Simulation summary

Pb3SeS2 [I4/mmm], temperature: 300 by Boltzmann equation in r2SCAN → r2SCAN BTE mode-averaged phonon linewidth normalized by frequency at 300 K 29.99 %
Mn9Nd7O28 [Pm], temperature: 300 by Boltzmann equation in r2SCAN → r2SCAN BTE mode-averaged phonon linewidth normalized by frequency at 300 K 2.00 %, proportion of κ_L due to wave-like phonon tunnelling at 300 K (Boltzmann equation, r2SCAN) 16.04 %
YLiS2 [R-3m], temperature: 300 by Boltzmann equation in r2SCAN → r2SCAN BTE mode-averaged phonon linewidth normalized by frequency at 300 K 12.30 %
TlCsTe5 [Cmcm] by Boltzmann equation in r2SCAN+rVV10 → r2SCAN BTE mode-averaged phonon linewidth normalized by frequency at 300 K 9.50 %